First-principles data

BaSrTa2O7 in No. 71, T = 600 K by DFT (r2SCAN) → κ_ph ∥ a 3.4 W m⁻¹ K⁻¹, b-axis lattice thermal conductivity 2.8 W m⁻¹ K⁻¹, lattice thermal conductivity κ_l in the c direction 1.3 W m⁻¹ K⁻¹
NiCr2Te4 in No. 227 by DFT (r2SCAN) → volume 24 Å³/atom